First-principles data

When TiW (Cmm2) is calculated with r²SCAN, the D(E) averaged from about 0.2 eV below to about 0.2 eV above EF is 1.253 states/eV per atom, the intraband plasma frequency ωp (isotropic average) is 4.721 eV and the direction-averaged ρλ is 8.564 10⁻¹⁶ Ω m². When BaPdBi (P6_3/mmc) is calculated with r2SCAN+rVV10, the perceptual lightness L* is 75, the colour parameter a* is -9, the b* is 26 and the CIELAB chroma is 28. We ran HSE on the baddeleyite-type titania(100) surface (outermost layer O, subsurface Ti, from the bulk band edges) and found that its conduction band minimum below the vacuum level is 4.91 eV. Experimentally, TiO2 (rutile, P42/mnm) has a surface electron affinity of 3.9 eV (approximate). When a substitutional indium impurity at the mercury site in Li2HgBr4 (P-42m) (sublattice concentration 1/4) is calculated with r²SCAN, the calculated widest band gap in the vicinity of the Fermi level is 2.023 eV and the calculated occupied-unoccupied gap is 0.120 eV. When SrSc4Al5 (P4/mmm) is calculated with r²SCAN, the average atomic basin volume of strontium from Bader analysis is 20.2 Å3, the average atomic basin volume of scandium from Bader analysis is 12.8 Å3 and the average atomic basin volume of aluminum from Bader analysis is 27.8 Å3. When FeIr3 (Cmmm) is calculated with r²SCAN, the ΔEf is -0.11 eV/atom. When a substitutional sodium impurity at the tungsten site in 2H-tungsten diselenide is calculated with HSE, the 0–0 transition energy for hole capture starting from charge state -2 is 0.97 eV, the relaxation energy for hole capture in charge state -2 is 0.08 eV, the PL peak position for radiative hole capture by the -2 charge state is 0.89 eV and the emission FWHM at 300 K for hole capture in charge state -2 is 0.15 eV. We ran PET-MAD-S 1.6 (machine-learned potential) on a (11-20) slab of caesium hexafluorobromate (CsBrF6) (R-3m) (film 11.5 angstroms in thickness) and found that its E_surf is 0.13 J m⁻².